First-principles data

According to DFT-PBEsol, Eu3SnZnTe5 in R3m (biaxial ε_∥ = -1.5%, (0001) plane) has a strain perpendicular to the (0001) plane of 1.521 %.